First-principles data

crystal, symmetry, functional, result
Y3InP, Pnma, r2SCAN+rVV10, E_hull 20 meV/atom; crystal binding energy relative to isolated atoms 4.88 eV per atom; DOS at EF 0.57 per eV per atom; unenhanced Sommerfeld coefficient γ 6.70 mJ/(mol K²); D_calc 5.10 g/cm3
monoclinic Zn6Cu3Mn, "P2_1/m, monoclinic", r2SCAN meta-GGA, E_hull 37 meV/atom; crystal binding energy relative to isolated atoms 2.46 eV per atom; DOS at EF 0.27 per eV per atom; unenhanced Sommerfeld coefficient γ 6.4 mJ/(mol K²); D_calc 8.10 g/cm3
orthorhombic Ti3Sb2, "Pnma, orthorhombic", r2SCAN meta-GGA, E_hull 28 meV/atom; crystal binding energy relative to isolated atoms 4.37 eV per atom; DOS at EF 0.53 per eV per atom; unenhanced Sommerfeld coefficient γ 6.20 mJ/(mol K²); D_calc 6.40 g/cm3; formation energy E_f calculated with spin–orbit coupling (SOC) -0.536 eV per atom
monoclinic Pt2Rh2Ti3, "C2/m, monoclinic", r2SCAN meta-GGA, E_hull 34 meV/atom; crystal binding energy relative to isolated atoms 6.08 eV per atom; DOS at EF 0.72 per eV per atom; unenhanced Sommerfeld coefficient γ 11.97 mJ/(mol K²); D_calc 11.66 g/cm3; formation energy E_f calculated with spin–orbit coupling (SOC) -0.890 eV per atom